Computed values

ordered In0.5Ga0.5S (space group No. 160); rVV10; volume of the conventional unit cell (hexagonal axes): 593.4 Å³; number of atoms in the cell: 24
BaPbTi2O6 (space group No. 25); DFT-r2SCAN; volume of the conventional unit cell (10 atoms): 127.8 Å³